Q: What does DFT-r2SCAN give for Y₃AsP₂ in P3̄m1?
A: The electric field gradient (EFG) Vzz at arsenic nuclei is 0.47 ×10²¹ V/m², the electric field gradient asymmetry η at the arsenic nucleus is 0.00, the modulus of the arsenic nuclear quadrupole coupling e²Qq/h is 3.52 MHz, the frequency of the uppermost As NQR line is 1.76 MHz, the electric field gradient (EFG) Vzz at phosphorus nuclei is -0.13 ×10²¹ V/m² and the electric field gradient asymmetry η at the phosphorus nucleus is 0.00.

Q: What does DFT-r2SCAN give for Fe₃Ni₂Ir₄ in C2/m?
A: The electric field gradient (EFG) Vzz at nickel nuclei is 2.68 ×10²¹ V/m², the electric field gradient asymmetry η at the nickel nucleus is 0.67, the modulus of the nickel nuclear quadrupole coupling e²Qq/h is 10.5 MHz and the frequency of the uppermost Ni NQR line is 5.63 MHz.

Q: What does DFT-r2SCAN give for Ba₂InReO₆ in Fm3̄m?
A: The electric field gradient (EFG) Vzz at barium nuclei is 0.00 ×10²¹ V/m², the electric field gradient (EFG) Vzz at indium nuclei is 0.00 ×10²¹ V/m², the electric field gradient (EFG) Vzz at rhenium nuclei is 0.00 ×10²¹ V/m², the electric field gradient (EFG) Vzz at oxygen nuclei is 6.83 ×10²¹ V/m², the electric field gradient asymmetry η at the oxygen nucleus is 0.00 and the modulus of the oxygen nuclear quadrupole coupling e²Qq/h is 4.23 MHz.

Task: estimate the DFT-r2SCAN result for Cr₄AlSiC₂ in P6̄m2.
Answer: electric field gradient (EFG) Vzz at aluminum nuclei -3.38 ×10²¹ V/m², electric field gradient asymmetry η at the aluminum nucleus 0.00, modulus of the aluminum nuclear quadrupole coupling e²Qq/h 12.0 MHz, frequency of the uppermost Al NQR line 3.59 MHz, electric field gradient (EFG) Vzz at silicon nuclei -6.97 ×10²¹ V/m² and electric field gradient asymmetry η at the silicon nucleus 0.16

Task: estimate the DFT-r2SCAN result for Na₂Sb₂(C₂O₄)F₆ in C2/c.
Answer: electric field gradient (EFG) Vzz at sodium nuclei -0.73 ×10²¹ V/m², electric field gradient asymmetry η at the sodium nucleus 0.63, modulus of the sodium nuclear quadrupole coupling e²Qq/h 1.84 MHz, frequency of the uppermost Na NQR line 0.978 MHz, electric field gradient (EFG) Vzz at antimony nuclei -31.0 ×10²¹ V/m² and electric field gradient asymmetry η at the antimony nucleus 0.14

Q: What does DFT-r2SCAN give for LiCuTe in P4/nmm?
A: The electric field gradient (EFG) Vzz at lithium nuclei is 0.006 ×10²¹ V/m², the electric field gradient asymmetry η at the lithium nucleus is 0.00, the modulus of the lithium nuclear quadrupole coupling e²Qq/h is 0.0057 MHz, the frequency of the uppermost Li NQR line is 0.0028 MHz, the electric field gradient (EFG) Vzz at copper nuclei is -0.74 ×10²¹ V/m² and the electric field gradient asymmetry η at the copper nucleus is 0.00.

Q: What does DFT-r2SCAN give for La₂Ni₃Ru in R3̄m?
A: The electric field gradient (EFG) Vzz at lanthanum nuclei is -1.54 ×10²¹ V/m², the electric field gradient asymmetry η at the lanthanum nucleus is 0.00, the modulus of the lanthanum nuclear quadrupole coupling e²Qq/h is 7.66 MHz, the frequency of the uppermost La NQR line is 1.64 MHz, the electric field gradient (EFG) Vzz at nickel nuclei is -3.37 ×10²¹ V/m² and the electric field gradient asymmetry η at the nickel nucleus is 0.31.

Task: estimate the DFT-r2SCAN result for LaRuGa₃ in Pm3̄m.
Answer: electric field gradient (EFG) Vzz at lanthanum nuclei 0.00 ×10²¹ V/m², electric field gradient (EFG) Vzz at ruthenium nuclei 0.00 ×10²¹ V/m², electric field gradient (EFG) Vzz at gallium nuclei -17.9 ×10²¹ V/m², electric field gradient asymmetry η at the gallium nucleus 0.00, modulus of the gallium nuclear quadrupole coupling e²Qq/h 73.9 MHz and frequency of the uppermost Ga NQR line 37.0 MHz

Q: What does DFT-r2SCAN give for NbFe₄Ni in F4̄3m?
A: The electric field gradient (EFG) Vzz at niobium nuclei is 0.00 ×10²¹ V/m², the electric field gradient (EFG) Vzz at iron nuclei is -6.12 ×10²¹ V/m², the electric field gradient asymmetry η at the iron nucleus is 0.00 and the electric field gradient (EFG) Vzz at nickel nuclei is 0.00 ×10²¹ V/m².

Q: What does DFT-r2SCAN give for CsP₂IO₈ in C2/m?
A: The electric field gradient (EFG) Vzz at iodine nuclei is -14.2 ×10²¹ V/m², the electric field gradient asymmetry η at the iodine nucleus is 0.13, the modulus of the iodine nuclear quadrupole coupling e²Qq/h is 236 MHz and the frequency of the uppermost I NQR line is 70.6 MHz.

Task: estimate the DFT-r2SCAN result for RhAu₄Zn₅ in P4/mmm.
Answer: electric field gradient (EFG) Vzz at rhodium nuclei 2.77 ×10²¹ V/m² and electric field gradient asymmetry η at the rhodium nucleus 0.00

Task: estimate the r2SCAN+rVV10 result for LiAcSnSe3 in P21/m.
Answer: electric field gradient (EFG) Vzz at lithium nuclei 0.045 ×10²¹ V/m², electric field gradient asymmetry η at the lithium nucleus 0.28, modulus of the lithium nuclear quadrupole coupling e²Qq/h 0.043 MHz, frequency of the uppermost Li NQR line 0.022 MHz, electric field gradient (EFG) Vzz at actinium nuclei 15.4 ×10²¹ V/m² and electric field gradient asymmetry η at the actinium nucleus 0.22

Q: What does DFT-r2SCAN give for PbAl₂Ti₂O₈ in P3̄?
A: The electric field gradient (EFG) Vzz at lead nuclei is -1.06 ×10²¹ V/m², the electric field gradient asymmetry η at the lead nucleus is 0.00, the electric field gradient (EFG) Vzz at aluminum nuclei is -0.34 ×10²¹ V/m², the electric field gradient asymmetry η at the aluminum nucleus is 0.00, the modulus of the aluminum nuclear quadrupole coupling e²Qq/h is 1.20 MHz and the frequency of the uppermost Al NQR line is 0.360 MHz.

Q: What does r2SCAN+rVV10 give for Ba₂Sr₄As₃F₂ in I4/mmm?
A: The electric field gradient (EFG) Vzz at barium nuclei is -5.16 ×10²¹ V/m², the electric field gradient asymmetry η at the barium nucleus is 0.00, the modulus of the barium nuclear quadrupole coupling e²Qq/h is 29.5 MHz, the frequency of the uppermost Ba NQR line is 14.7 MHz, the electric field gradient (EFG) Vzz at strontium nuclei is 3.61 ×10²¹ V/m² and the electric field gradient asymmetry η at the strontium nucleus is 0.14.

Task: estimate the r2SCAN+rVV10 result for C₆H₁₂Li₂O₁₂S₂ in P1̄.
Answer: electric field gradient (EFG) Vzz at lithium nuclei -0.046 ×10²¹ V/m², electric field gradient asymmetry η at the lithium nucleus 0.44, modulus of the lithium nuclear quadrupole coupling e²Qq/h 0.045 MHz, frequency of the uppermost Li NQR line 0.023 MHz, electric field gradient (EFG) Vzz at sulfur nuclei -1.47 ×10²¹ V/m² and electric field gradient asymmetry η at the sulfur nucleus 0.31

Task: estimate the DFT-r2SCAN result for Sr₂RhIr₂ in Immm.
Answer: electric field gradient (EFG) Vzz at strontium nuclei -7.53 ×10²¹ V/m², electric field gradient asymmetry η at the strontium nucleus 0.25, modulus of the strontium nuclear quadrupole coupling e²Qq/h 55.6 MHz, frequency of the uppermost Sr NQR line 9.22 MHz and electric field gradient (EFG) Vzz at rhodium nuclei 6.06 ×10²¹ V/m²

Task: estimate the r2SCAN+rVV10 result for C12H20MgN2 in P-1.
Answer: electric field gradient (EFG) Vzz at magnesium nuclei -4.37 ×10²¹ V/m², electric field gradient asymmetry η at the magnesium nucleus 0.33, modulus of the magnesium nuclear quadrupole coupling e²Qq/h 21.0 MHz and frequency of the uppermost Mg NQR line 6.19 MHz

Q: What does DFT-r2SCAN give for CuGa₂Se₄ in I4̄2m?
A: The electric field gradient (EFG) Vzz at copper nuclei is 0.72 ×10²¹ V/m², the electric field gradient asymmetry η at the copper nucleus is 0.00, the modulus of the copper nuclear quadrupole coupling e²Qq/h is 3.82 MHz, the frequency of the uppermost Cu NQR line is 1.91 MHz, the electric field gradient (EFG) Vzz at gallium nuclei is -0.72 ×10²¹ V/m² and the electric field gradient asymmetry η at the gallium nucleus is 0.00.

Task: estimate the DFT-r2SCAN result for VCu₃Au₁₂ in P4/mmm.
Answer: electric field gradient (EFG) Vzz at vanadium nuclei 2.28 ×10²¹ V/m², electric field gradient asymmetry η at the vanadium nucleus 0.00, modulus of the vanadium nuclear quadrupole coupling e²Qq/h 2.87 MHz and frequency of the uppermost V NQR line 0.615 MHz

Task: estimate the DFT-r2SCAN result for Y₄Ag₂InAl in R3̄m.
Answer: electric field gradient (EFG) Vzz at aluminum nuclei -0.15 ×10²¹ V/m², electric field gradient asymmetry η at the aluminum nucleus 0.00, modulus of the aluminum nuclear quadrupole coupling e²Qq/h 0.540 MHz and frequency of the uppermost Al NQR line 0.162 MHz

Task: estimate the r2SCAN+U result for RbNiSbF₆ in P3.
Answer: electric field gradient (EFG) Vzz at rubidium nuclei -3.39 ×10²¹ V/m², electric field gradient asymmetry η at the rubidium nucleus 0.00, modulus of the rubidium nuclear quadrupole coupling e²Qq/h 10.9 MHz, frequency of the uppermost Rb NQR line 5.47 MHz, electric field gradient (EFG) Vzz at nickel nuclei 0.63 ×10²¹ V/m² and electric field gradient asymmetry η at the nickel nucleus 0.00

Task: estimate the DFT-r2SCAN result for LaMgAu₂Ga₂ in P3̄m1.
Answer: electric field gradient (EFG) Vzz at lanthanum nuclei -3.39 ×10²¹ V/m², electric field gradient asymmetry η at the lanthanum nucleus 0.00, modulus of the lanthanum nuclear quadrupole coupling e²Qq/h 16.9 MHz, frequency of the uppermost La NQR line 3.61 MHz, electric field gradient (EFG) Vzz at magnesium nuclei 0.29 ×10²¹ V/m² and electric field gradient asymmetry η at the magnesium nucleus 0.00

Task: estimate the r2SCAN+rVV10 result for RbPuTe₂ in R3̄m.
Answer: electric field gradient (EFG) Vzz at rubidium nuclei -2.94 ×10²¹ V/m², electric field gradient asymmetry η at the rubidium nucleus 0.09, modulus of the rubidium nuclear quadrupole coupling e²Qq/h 9.48 MHz, frequency of the uppermost Rb NQR line 4.75 MHz, electric field gradient (EFG) Vzz at tellurium nuclei -2.24 ×10²¹ V/m² and electric field gradient asymmetry η at the tellurium nucleus 0.06

Task: estimate the r2SCAN+U result for RbCoF₄ in P1̄.
Answer: electric field gradient (EFG) Vzz at rubidium nuclei -2.56 ×10²¹ V/m², electric field gradient asymmetry η at the rubidium nucleus 0.83, modulus of the rubidium nuclear quadrupole coupling e²Qq/h 8.27 MHz, frequency of the uppermost Rb NQR line 4.59 MHz, electric field gradient (EFG) Vzz at cobalt nuclei 19.3 ×10²¹ V/m² and electric field gradient asymmetry η at the cobalt nucleus 0.27